Computed values

Task: estimate the PBEsol, with HSE06's band energies result for chalcopyrite silver aluminum telluride (carriers: electrons).
Answer: electron mobility from full matrix elements, along the best axis 1300 cm²/(V s), electron mobility in the basal plane, where the crystal is tetragonal, trigonal or hexagonal 1200 cm²/(V s), electron mobility along c, where the crystal is tetragonal, trigonal or hexagonal 1300 cm²/(V s), weighted electron mobility 65 cm²/(V s), momentum relaxation time of electrons 100 fs and size of the Seebeck coefficient with 10¹⁸ electrons per cm³, by that model 220 μV/K